Formula; Symmetry; Method; Result
Bi2Sc6SbTe3; C2/m; DFT-r2SCAN; unit cell volume (24 atoms) 626.2 Å³
NbAg2LiSe2S2; P2; LAK; "unit cell volume 240.9 Å³; number of atoms in the cell 8"